HSE predicts that IrAg₆F₁₂ in R-3 has a computed energy gap of 0.0 eV.
r2SCAN+rVV10 gives Rb₅O₂Br in Cmcm a formation energy of -1.3 eV per atom.
r2SCAN+rVV10 gives SnBa₂Se₃F₂ in Pnma (at 300 K) an intragranular κ_lat along the a axis (grain size 100 nm) of 1.8 W/mK, a lattice thermal conductivity κL of an individual 100 nm crystallite along the b axis of 1.4 W/mK and a grain-interior phonon thermal conductivity parallel to c at 100 nm grain size of 1.3 W/mK.
r²SCAN gives Pt₇Sb in Fm-3m a ħω_ph at 50% of cumulative ρ(77 K) of 6.5 meV.